Calculations on ZrTiWSi2 (Cmmm) with PET-OMAD-S (machine-learned potential) yield a unit cell volume (20 atoms) of 311.2 Å³.
With PBE+D3, we obtain for cubic mercury telluride (#216) a unit cell volume (Z = 4) of 280.4 Å³ and a volume per atom of 35.05 Å³.
With DFT (r2SCAN), we obtain for Mg3NiPt2Sn3 (P-62m) a conventional cell volume (Z = 1) of 162.9 Å³.
Calculations on CaLa3Mn4O10 (Pc) with r2SCAN+U yield a volume of the conventional unit cell (36 atoms) of 502.2 Å³.
Calculations on PN2F5 (#71) with HSE06+D3(BJ) yield a unit cell volume (16 atoms) of 248.1 Å³.
With PBE+U, we obtain for FeV2O3F6 (C2) a unit-cell volume of 637.0 Å³, a number of formula units Z of 4 and a volume per atom of 13.27 Å³.
With DFT-PBEsol, we obtain for CaGa3Al (#107) a unit cell volume (10 atoms) of 199.0 Å³.
Calculations on Cd3HgS4 (#6) with MACE-MPA-0 (machine-learned potential) yield a unit cell volume of 212.1 Å³ and a number of formula units Z of 1.
With DFT-PBE, we obtain for Ba2ZnCoP3 (#12) a conventional cell volume (28 atoms) of 649.0 Å³.
With DFT (r2SCAN), we obtain for GaAsO3 (#160) a unit-cell volume (hexagonal axes) of 186.9 Å³ and a number of atoms in the cell of 15.
With DFT (r2SCAN), we obtain for CaSnP2 (#122) a conventional cell volume of 431.4 Å³, a number of formula units Z of 4 and a volume per atom of 26.96 Å³.
With DFT-PBE, we obtain for BaGe3 (#166) a cell volume V (hexagonal axes, Z = 9) of 922.2 Å³.
With hybrid DFT (HSE06), we obtain for aluminum arsenide (#136) a cell volume V of 191.9 Å³, a number of atoms in the cell of 8 and a volume per atom of 23.98 Å³.
Calculations on BeThN2 (Pnma) with r2SCANh yield a volume of the unit cell of 204.3 Å³ and a number of formula units Z of 4.
With DFT-PBE, we obtain for ScBiO2Te (#107) a volume of the conventional unit cell (10 atoms) of 188.1 Å³.
Calculations on AuCu4In (P3m1) with hybrid DFT (HSE06) yield a volume of the conventional unit cell of 90.93 Å³ and a number of atoms in the cell of 6.
With hybrid DFT (HSE06), we obtain for BaCa2NP (#123) a unit cell volume (Z = 1) of 122.7 Å³.
With DFT-PBEsol, we obtain for sodium niobate (#2) a volume of the unit cell of 548.4 Å³, a number of formula units Z of 8 and a volume per atom of 13.71 Å³.
Calculations on ZnSiN2 (P3m1) with TPSS yield a unit-cell volume of 42.46 Å³ and a number of atoms in the cell of 4.
Calculations on InGa2AlSb4 (#160) with DFT-PBEsol yield a conventional cell volume (hexagonal axes) of 724.8 Å³ and a number of formula units Z of 3.
Calculations on ErV3O9 (C2/c) with r2SCAN+U yield a cell volume of 934.4 Å³ and a number of atoms in the cell of 52.
With TM, we obtain for Nb2TaMo3 (P4mm) a volume of the unit cell (Z = 1) of 99.52 Å³.
With PBE+D3(BJ), we obtain for HfSSe (#12) a volume of the conventional unit cell (12 atoms) of 275.3 Å³ and a volume per atom of 22.95 Å³.
Calculations on Ba2HFBr2 (#115) with DFT (r2SCAN) yield a unit cell volume (6 atoms) of 152.6 Å³.
Calculations on Rb2LiIrF6 (#225) with DFT-PBEsol yield a conventional cell volume (40 atoms) of 556.9 Å³.
With DFT (r2SCAN), we obtain for Li2LaMg (#216) a unit cell volume (16 atoms) of 427.5 Å³.
Calculations on KHF (#12) with PBEsol+D4 yield a volume of the unit cell (12 atoms) of 202.5 Å³.
Calculations on Th4Si3Te2 (#164) with DFT (r2SCAN) yield a cell volume of 246.6 Å³ and a number of atoms in the cell of 9.
Calculations on SrRuH8 (#107) with DFT (r2SCAN) yield a unit cell volume of 189.4 Å³, a number of formula units Z of 2 and a volume per atom of 9.470 Å³.
With r2SCAN+rVV10, we obtain for AgScSe2 (#166) a volume of the conventional unit cell (hexagonal axes) of 260.0 Å³, a number of atoms in the cell of 12 and a volume per atom of 21.67 Å³.
Calculations on CrFe2AlB4 (Pmmm) with DFT-PBEsol yield a unit-cell volume (8 atoms) of 66.48 Å³.
With DFT (r2SCAN), we obtain for TaWReC2N (#38) a volume of the conventional unit cell of 124.6 Å³ and a number of formula units Z of 2.